Computed values

We ran DFT (PBE) on delafossite copper indium oxide (R-3m) and found that its cell volume V (hexagonal axes, 12 atoms) is 169.6 Å³. When CaPtZn2 (P4/mmm) is calculated with MACE-MPA-0 (machine-learned potential), the cell volume V (Z = 1) is 73.35 Å³ and the volume per atom is 18.34 Å³. We ran SG4 on TiTa₅C₃ (R3) and found that its cell volume V (hexagonal axes) is 364.0 Å³ and its number of formula units Z is 3. We ran DFT (PBEsol) on Mg₂LaWO₆ (R3) and found that its cell volume V (hexagonal axes) is 349.8 Å³, its number of atoms in the cell is 30 and its volume per atom is 11.66 Å³. When tetragonal double perovskite barium yttrium tantalate is calculated with r2SCAN meta-GGA, the cell volume V is 302.0 Å³, the number of atoms in the cell is 20 and the volume per atom is 15.10 Å³. We ran MACE-MPA-0 (machine-learned potential) on BeZn₄SeTe₄ (Imm2) and found that its cell volume V is 541.1 Å³, its number of formula units Z is 2 and its volume per atom is 27.06 Å³. When SrPdF₆ (R-3m) is calculated with PET-MAD-S 1.6+D3(BJ) (machine-learned potential), the cell volume V (hexagonal axes, Z = 3) is 310.3 Å³. When Ba2AgCuSb2 (P-6m2) is calculated with HSE06 hybrid DFT, the cell volume V is 184.7 Å³ and the number of formula units Z is 1. When HfSnO₄ (Cmmm) is calculated with PET-OMat-S (machine-learned potential), the cell volume V (Z = 2) is 152.2 Å³. When CuF (P63mc) is calculated with SevenNet-0 (machine-learned potential) (remark: doubtful: it relaxed to a cell whose proportions differ from the given one's by over 8%), the cell volume V (4 atoms) is 49.97 Å³. We ran r2SCAN+U on Ni5(PO4)4 (P-1) and found that its cell volume V (25 atoms) is 286.0 Å³ and its volume per atom is 11.44 Å³. When Ba4GeO (I4mm) is calculated with r2SCAN meta-GGA, the cell volume V (Z = 2) is 476.9 Å³.